Computed values

At the GGA-PBEsol level, pyrite PdSe$_{2}$ shows a unit-cell volume (12 atoms) of 232.7 Å³. At the r2SCAN+rVV10 level, CuHg$_{2}$AlS$_{4}$ [I$\bar{4}$] shows a unit-cell volume (Z = 2) of 343.7 Å³ and a volume per atom of 21.48 Å³. According to r²SCAN, ScZrAgGa [F$\bar{4}$3m] has a unit-cell volume of 311.7 Å³ and a number of formula units Z of 4. At the PET-OMat-S (machine-learned potential) level, In4As3Sb [R3m] shows a unit-cell volume (hexagonal axes) of 752.4 Å³ and a number of formula units Z of 3.